r2SCAN+rVV10 gives body-centered cubic Ta(110) on trigonal Te(10-10) a shortest distance across the interface of 2.67 Å and an interfacial dipole of 0.28 eV.